Calculated properties

* AuSn2Bi3 [Cc, No. 9]: HSE06 hybrid DFT conventional cell volume (Z = 4) 889.1 Å³, volume per atom 37.04 Å³
* YNiTiS5 [P4/nmm]: r2SCAN+rVV10 volume of the conventional unit cell (Z = 2) 303.2 Å³
* Cs2Na2ZrSe4 [C222, No. 21]: r2SCAN meta-GGA unit cell volume (Z = 2) 677.2 Å³, volume per atom 37.62 Å³
* Ta2NbSi2 [P4/mbm, No. 127]: DFT (PBEsol) unit cell volume 155.3 Å³, number of atoms in the cell 10, volume per atom 15.53 Å³
* Cd8Se2Te3S3 [Pm, No. 6]: MACE-MPA-0 (machine-learned potential) volume of the unit cell 493.9 Å³, number of formula units Z 1
* Cs2Cu2HfSe4 [C222, No. 21]: r2SCAN+rVV10 volume of the unit cell (18 atoms) 501.7 Å³, volume per atom 27.87 Å³
* HgO [Pnma, No. 62]: HSE06 hybrid DFT unit cell volume 144.2 Å³, number of atoms in the cell 8, volume per atom 18.03 Å³
* Cs2KRbHg2Te2 [P4222, No. 93]: HSE06 hybrid DFT unit cell volume 689.7 Å³, number of atoms in the cell 16, volume per atom 43.11 Å³
* TiCu3Zn [Pnma, No. 62]: r2SCAN meta-GGA cell volume V (20 atoms) 254.8 Å³, volume per atom 12.74 Å³
* C14 TaCo2: AM05 cell volume 145.6 Å³, number of atoms in the cell 12, volume per atom 12.13 Å³
* Sc2FeVO6 [R3, No. 146]: r2SCAN meta-GGA conventional cell volume (hexagonal axes) 324.4 Å³, number of formula units Z 3
* Pd5AuSn3 [P63/mcm, No. 193]: PET-OMAD-S (machine-learned potential) unit cell volume 302.2 Å³, number of formula units Z 2
* Ag3SbO3 [P-3, No. 147]: r2SCAN+rVV10 unit cell volume 829.4 Å³, number of formula units Z 8
* rock-salt CsH [Fm-3m]: PET-OMat-S (machine-learned potential) cell volume V 267.8 Å³, number of formula units Z 4, volume per atom 33.48 Å³
* AuAgGa2 [Fm-3m, No. 225]: DFT (PBE) cell volume 290.0 Å³, number of atoms in the cell 16
* InGa3As4 [P3m1, No. 156]: GFN1-xTB (tight binding) unit cell volume 194.9 Å³, number of formula units Z 1
* 1T-PdTe2: DFT (PBEsol) volume of the conventional unit cell 71.61 Å³, number of formula units Z 1
* TiSnS4 [P-3m1, No. 164]: DFT-LDA unit cell volume 117.7 Å³, number of formula units Z 1
* Tl2YAuTe3 [P-1]: r2SCAN+rVV10 unit cell volume (14 atoms) 439.9 Å³
* Ir3Ge [Pm-3m]: HISS unit-cell volume (Z = 1) 55.82 Å³
* Zr4N4AtI3 [P-1]: PET-MAD-S 1.6+D3(BJ) (machine-learned potential) volume of the unit cell 585.6 Å³, number of formula units Z 2, volume per atom 24.40 Å³
* InB4N5 [Imm2, No. 44]: DFT-LDA unit cell volume 143.8 Å³, number of formula units Z 2
* Co2Al [P-3m1, No. 164]: DFT (PBEsol) volume of the unit cell 66.36 Å³, number of formula units Z 2
* V2O3 [Pbcn, No. 60]: r2SCAN meta-GGA unit-cell volume (Z = 4) 193.4 Å³